Simulation summary

Calculations on tetragonal BeMgS2 (space group I-42d, #122) with r²SCAN with HSE06 band edges yield a p-type doping limit above the VBM of 0.19 eV and an n-type doping limit below the CBM of 0.14 eV.
With r²SCAN+rVV10 with HSE06 band edges, we obtain for monoclinic ScSe3Y (space group C2/m, #12) a p-type doping limit above the VBM of 0.34 eV and an n-type doping limit below the CBM of -0.59 eV.